Calculated properties

MgGeTeO6 [P312]
functional: HSE06+BSE
binding energy Eb of the lowest-energy direct exciton: 0.705 eV
energy of the first bright exciton: 4.150 eV
refractive index at λ = 589 nm from the Bethe–Salpeter equation: 1.915

HfTiMn3Al [R3m]
functional: DFT-r2SCAN
formation enthalpy: -0.23 eV/atom

β-trisilicon tetranitride [P63/m, #176], Br atom occupying a N lattice site, Wyckoff position 2c at (1/3, 2/3, 0.25), chemical potential limit giving the lowest defect formation energy
functional: r2SCAN with HSE06 band edges
remark: further charges may be stable
defect formation energy at the valence band maximum (q = +2): 1.17 eV
defect formation energy at the valence band maximum (q = +1): 3.56 eV
defect formation energy at the valence band maximum (q = 0): 6.70 eV

In3 Ir2 Sr4 [C2/m, #12]
functional: DFT-r2SCAN
ħω_p (intraband, unscreened): 2.86 eV
smallest principal Drude plasma energy ħω_p: 2.21 eV
energy of the lowest plasmon mode: 10.32 eV
−Re(ε)/Im(ε) at a wavelength of 633 nm: 0.30
αs (opaque sample): 46 %
VLT (10 nm film): 38 %

Y6CP2Se3 [C2/m]
functional: DFT-r2SCAN
mean Bader effective charge QB of Y: 1.80 e
mean Bader effective charge QB of C: -2.37 e
mean Bader effective charge QB of P: -2.00 e
mean Bader effective charge QB of Se: -1.48 e

amorphous Al61Mg17P14Si8 oxide
functional: r2SCAN with HSE06's shift
remark: a learned potential made the glass
theoretical Tauc optical gap: 5.90 eV
optical constant n at 633 nm: 1.628

magnesium germanium arsenide (001) on top of lanthanum phosphide (100)
functional: r2SCAN+rVV10
minimum interfacial distance: 2.28 angstrom

Ag1 C2 Mg1 O6 [P-1, #2]
functional: DFT-r2SCAN
vibrational free energy at 50 K: 103 meV/atom
vibrational free energy at 100 K: 102 meV/atom
vibrational free energy at 200 K: 94 meV/atom
vibrational free energy at 298 K: 81 meV/atom
vibrational free energy at 600 K: 9 meV/atom
vibrational free energy at 1000 K: -136 meV/atom

Al3 Mg1 [P63/mmc, #194]
functional: DFT-r2SCAN
hyperbolic bandwidth: 0.00 eV
mean ε2 over 800–2500 nm (interband only, no Drude term): 97

Fe4 Ni1 [Fmmm, #69]
functional: r2SCAN+rVV10
crystal elongation from the Wulff construction: 1
flatness of the Wulff construction: 1.003
⟨γ⟩_Wulff: 2.80 J/m²
energy of formation for a particle 5 nanometres in size: 0.225 eV/atom
ECS sphericity: 0.97

Cs1 Nb2 Nd1 O7 [Pmc21, #26]
functional: DFT-r2SCAN
elastic modulus c11: 90.3 GPa
elastic modulus c12: 47.4 GPa
elastic modulus c13: 42.3 GPa
elastic modulus c22: 168 GPa
elastic modulus c23: 56.7 GPa
elastic modulus c33: 155 GPa

K3PO4 (potassium orthophosphate) [Pnma, #62]
functional: DFT-r2SCAN
rms vibrational amplitude of potassium along a single axis at T = 0 K: 0.061 angstrom
rms vibrational amplitude of phosphorus along a single axis at T = 0 K: 0.045 angstrom
rms vibrational amplitude of oxygen along a single axis at T = 0 K: 0.069 angstrom

ordered CdSe0.25S0.75 [Pmn21, #31]
functional: r2SCAN+rVV10 and r2SCAN
average longitudinal optical (LO) phonon energy: 34 meV

C26H22CuN4O10 [P-1, #2]
functional: r2SCAN+rVV10
Pugh's ratio B/G: 2.44
longitudinal sound velocity: 3.55 km s⁻¹
transverse elastic wave velocity vt: 1.83 km s⁻¹
average speed of sound: 2.05 km s⁻¹
Debye characteristic temperature: 286 K
κ_min: 0.88 W m⁻¹ K⁻¹

8H-carborundum [P63mc, #186]
functional: r2SCAN + spin-orbit coupling
spin splitting ΔEVB: 0.00 meV
spin-splitting energy ΔE (CB): 0.00 meV

Cd2Hg4Se3S3 [P1]
functional: Stillinger-Weber (force field)
volume per atom: 26.5 Å³ per atom